| Formula | Space group | Theory | Result |
|---|---|---|---|
| Nb6CuGe | Pm-3 | r2SCAN | unit cell volume (Z = 1) 134.6 Å³ |
| ScAl4N5 | R3m | HSE06 | unit cell volume (hexagonal axes) 334.5 Å³; number of formula units Z 3; volume per atom 11.15 Å³ |
| RaMn2Bi2 | Pnma | r2SCAN | unit cell volume 640.6 Å³; number of atoms in the cell 20; volume per atom 32.03 Å³ |
| BaS2 | I4/mmm | PBEsol | unit cell volume (Z = 2) 163.6 Å³ |
| Ba4Sc2Hf2O11 | P4/mmm | r2SCAN | unit cell volume 287.3 Å³; number of atoms in the cell 19 |
| Ce2CuPtIn | Pmc21 | PBEsol | unit cell volume 218.2 Å³; number of formula units Z 2 |
| CrMoO3 | R-3 | r2SCAN+rVV10 | unit cell volume (hexagonal axes) 304.5 Å³; number of atoms in the cell 30 |
| Mg3Lu | Pm-3m | PBEsol | unit cell volume 95.61 Å³; number of formula units Z 1 |
| MgRuGa | Pmmm | HISS | unit cell volume (Z = 1) 53.15 Å³; volume per atom 17.72 Å³ |
| Mg2OsSi | P63/mmc | r2SCAN | unit cell volume 134.6 Å³; number of atoms in the cell 8 |
| Pb8Te7Se | Fmm2 | PBEsol | unit cell volume 2126 Å³; number of formula units Z 4 |
| CaMg2PAs | P3m1 | PBEsol | unit cell volume 110.2 Å³; number of formula units Z 1 |
| Ti3S3Se2Te | R3 | LDA | unit cell volume (hexagonal axes) 536.8 Å³; number of atoms in the cell 27 |
| Rb2WClI3Br2 | Cm | mBEEF | unit cell volume (Z = 2) 691.0 Å³ |
| MgCd3SeSTe2 | Pm | PET-MAD-S 1.6 (machine-learned potential) | unit cell volume (8 atoms) 243.3 Å³ |
| CsMoTeO6 | P312 | PET-OMat-S (machine-learned potential) | unit cell volume 169.5 Å³; number of formula units Z 1; volume per atom 18.83 Å³ |